At the LDA level, ZrW2S2Se4 (P-3m1) shows a volume of 19 Å³ per atom. At the r2SCAN+rVV10 level, orthorhombic SrLaAuSeS<sub>2</sub> (Cmcm, #63) shows a formation energy of -1.8 eV per atom. At the HSE06 level, a disordered solid solution of MgSi<sub>0.75</sub>Ge<sub>0.25</sub>P<sub>2</sub> (I-42d, #122) shows a gaps to the conduction edge at other points (near k = (0.1, 0, 1)) of 2.37 eV. At the r2SCAN+rVV10 with HSE06 band edges level, tetragonal SnO<sub>2</sub>(101) covered by tetragonal TiGa<sub>3</sub>(101) (remark: this method failed a lab check: a barrier's change between two metals on one substrate) shows an electron barrier of -0.311 eV and a hole barrier of 3.16 eV.